Simulation summary

r²SCAN predicts that monoclinic La2Ru2B2C (C2/m) has a ⟨ε_2^inter⟩ (800–2500 nm) of 23.
r²SCAN predicts that tetragonal MgCoPd6 (P4/mmm) has a ⟨ε_2^inter⟩ (800–2500 nm) of 43.
r²SCAN gives Nb2WB2 (P4/mbm) a ⟨ε_2^inter⟩ (800–2500 nm) of 43.
r2SCAN+rVV10 gives Ba2La2Bi2P (I4/mmm) a ⟨ε_2^inter⟩ (800–2500 nm) of 5.3.
r²SCAN gives tetragonal Zr2GaSb3 (P-4m2) a ⟨ε_2^inter⟩ (800–2500 nm) of 19.
r²SCAN predicts that tetragonal Pd4Te (P-421c) has a ⟨ε_2^inter⟩ (800–2500 nm) of 42.
r²SCAN predicts that orthorhombic BaRh3Ge2 (Imma) has a ⟨ε_2^inter⟩ (800–2500 nm) of 19.
r²SCAN predicts that TiPt3Al (C2/c) has a ⟨ε_2^inter⟩ (800–2500 nm) of 33.
r²SCAN predicts that trigonal LaMgZn2Ga2 (P-3m1) has a ⟨ε_2^inter⟩ (800–2500 nm) of 27.
r²SCAN gives hexagonal TiRhGe (P-62m) a ⟨ε_2^inter⟩ (800–2500 nm) of 32.
r²SCAN predicts that orthorhombic Sr3Au2Sn3 (Cmcm) has a ⟨ε_2^inter⟩ (800–2500 nm) of 17.